{"compound": "P63/mmc Ti3SiC2(0001) on F-43m AlAs(111)A", "method": "r2SCAN+rVV10 with HSE06 band edges", "remark": "this method failed a lab check: a barrier's change between two metals on one substrate", "Schottky barrier to the conduction band [eV]": 0.816, "Schottky barrier to the valence band [eV]": 1.16}
{"compound": "Np2CeSr3N6", "space_group": "C2/m, #12", "method": "DFT (r2SCAN)", "mean atoms-in-molecules (AIM) charge on Sr [e]": 1.42, "mean atoms-in-molecules (AIM) charge on Ce [e]": 1.97, "mean atoms-in-molecules (AIM) charge on Np [e]": 2.09, "mean atoms-in-molecules (AIM) charge on N [e]": -1.74}
{"compound": "MgSb4Se7", "space_group": "C2/m", "method": "r2SCAN+SOC", "remark": "The undoped crystal's own electrons and holes change the coefficient by 10 μV/K or more up to 10¹⁸ per cm³ at 600 K and up to 10¹⁹ at 900 K, and the second set's often at heavier doping and lower temperature too. Those values, of which some even have their sign reversed, hang on the gap, and on giving electrons and holes the same relaxation time. r2SCAN usually makes a gap too narrow. HSE06 gives these bands a gap of 0.57 eV", "thermoelectric power of the undoped crystal at 300 K [μV/K]": -302, "thermoelectric power of the undoped crystal at 600 K [μV/K]": -187, "thermoelectric power of the undoped crystal at 900 K [μV/K]": -137}
{"compound": "Pt2La2O7", "space_group": "Fd-3m, #227", "method": "DFT (r2SCAN)", "remark": "without LO-TO splitting", "highest optical phonon frequency at Γ [cm^-1]": 613}
{"compound": "Zn6Y5Ca", "space_group": "Cmmm, #65", "method": "DFT (r2SCAN)", "principal EFG component V_zz at the Ca site [×10²¹ V/m²]": 0.29, "Ca quadrupolar asymmetry parameter η_Q": 0.56, "abs(C_Q) for Ca [MHz]": 0.284, "Ca NQR frequency ν_NQR (highest line) [MHz]": 0.059}
{"compound": "C4H5BrN2O", "space_group": "P-1, #2", "system": "-1% biaxial strain in the (001) plane", "method": "DFT (LDA)", "calculated minimum direct band gap [eV]": 3.807}
{"compound": "Cs2AgSbCl6 double perovskite", "space_group": "Fm-3m", "method": "DFT-PBE", "calculated smallest direct gap [eV]": 2.35}
{"compound": "Ni3PdCo3", "space_group": "I4mm, #107", "system": "V(Ni)^{0} (next to 8 Co and 4 Ni), 35-atom cell, from the pure elements", "method": "DFT-PBEsol", "E_f [eV]": 1.98}
{"compound": "microcline (AlKSi3O8)", "method": "DFT (r2SCAN)", "wavenumber of the most intense infrared band [cm^-1]": 1041, "IR intensity of the most intense mode [km/mol]": 1800, "sum of infrared (IR) band intensities [km/mol]": 8790, "frequency of the highest polar LO mode [cm^-1]": 1206}
{"compound": "BaVP2O8", "space_group": "C2/m, #12", "method": "r2SCAN+U", "mean atomic spin moment of vanadium including its induced spin density [μ_B]": 1}
{"compound": "InZnON", "space_group": "Pmc21, #26", "method": "DFT (r2SCAN)", "principal EFG component V_zz at the N site [×10²¹ V/m²]": -1.39, "N quadrupolar asymmetry parameter η_Q": 0.37, "abs(C_Q) for N [MHz]": 0.689, "N NQR frequency ν_NQR (highest line) [MHz]": 0.581}
{"compound": "Nb4CuGaC2", "space_group": "P-6m2", "method": "DFT-PBEsol", "stiffness matrix element C33 [GPa]": 288.5, "stiffness matrix element C44 [GPa]": 110.9, "ν (Hill average)": 0.276, "aggregate compressional wave velocity V_P [km s⁻¹]": 6.486, "transverse wave speed c_T in a polycrystalline solid [km s⁻¹]": 3.606, "θ_D from elastic constants [K]": 497.1}
{"compound": "Cr3V13Ta4B16", "space_group": "Pmmm, #47", "method": "DFT (r2SCAN)", "modulus of rigidity [GPa]": 211, "Young's modulus E [GPa]": 497}
{"compound": "NiCdF6", "space_group": "R-3, #148", "method": "r2SCAN+U", "conduction-band density-of-states effective mass [mₑ]": 15, "effective density of states at the conduction band edge at 300 K [per cm³]": 1.5e+21, "energy distance from the lowest conduction band to the next [eV]": 0.10, "hole effective mass [mₑ]": 4.2, "effective hole mass for density of states calculations [mₑ]": 10, "VB effective density of states at 300 K [per cm³]": 8.3e+20}
{"compound": "SnLiBr3", "system": "V(Sn)^{0} in a sheet, 20-atom cell", "method": "DFT (r2SCAN)", "remark": "doubtful", "electron affinity [eV]": 5.12}
{"compound": "ZrAgZnIn", "space_group": "Pmmm", "method": "DFT (r2SCAN)", "mean atoms-in-molecules (AIM) basin volume for Zr [Å3]": 15.9, "mean atoms-in-molecules (AIM) basin volume for Ag [Å3]": 21.1, "mean atoms-in-molecules (AIM) basin volume for Zn [Å3]": 17.7, "mean atoms-in-molecules (AIM) basin volume for In [Å3]": 21.7}
{"compound": "cubic GaAs", "system": "Be(Ga)-V(Ga) complex", "method": "hybrid DFT (HSE06)", "remark": "Be_Ga–v_Ga can rearrange into a lower defect; v_Ga can rearrange into a lower defect", "association energy (E_F at midgap, > 0 is attractive) [eV]": -0.37, "association energy (E_F at the CBM, > 0 is attractive) [eV]": -0.92}
{"compound": "ScCu2O4", "space_group": "C2/c, #15", "method": "r2SCAN+U", "ρ_calc [g cm⁻³]": 5.66, "energy above the convex hull of competing phases [meV atom⁻¹]": 33}
{"compound": "SnSr3At2", "space_group": "Immm, #71", "method": "r2SCAN+rVV10 shifted to the HSE06 gap", "static refractive index n(0)": 3.17, "optical permittivity ε_opt": 10.1, "refractive index at 589 nm": 3.10, "birefringence Δn at long wavelengths": 0.373, "birefringence at a wavelength of 589 nm": 0.185, "E_onset (direct absorption, α = 1/μm) [eV]": 0.50}
{"compound": "C12H24CuN10O8", "space_group": "P-1, #2", "method": "r2SCAN+rVV10", "effective electron mass in the b direction [mₑ]": 14}
{"compound": "LaScRu", "space_group": "P4/nmm", "method": "DFT (r2SCAN)", "imaginary part of the interband dielectric function at 0.5 eV": 41, "imaginary part of the interband dielectric function at 0.75 eV": 42, "imaginary part of the interband dielectric function at 1 eV": 25, "imaginary part of the interband dielectric function at 1.25 eV": 16, "imaginary part of the interband dielectric function at 1.5 eV": 22, "imaginary part of the interband dielectric function at 2 eV": 25}
{"compound": "PdSi (111) [Pnma]/ScN (100) [Fm-3m] interface", "method": "r2SCAN+rVV10 with HSE06 band edges", "remark": "this method failed a lab check: a barrier's change between two metals on one substrate", "Schottky barrier to the conduction band [eV]": -0.101, "Schottky barrier to the valence band [eV]": 1.02}
{"compound": "Pt(111) on WO3(001) (monoclinic tungsten trioxide structure)", "method": "r2SCAN+rVV10", "interfacial separation [Å]": 1.95}
{"compound": "SnPtY", "space_group": "P-62m, #189", "method": "DFT (r2SCAN)", "average interband ε₂ between 800 and 2500 nm": 17}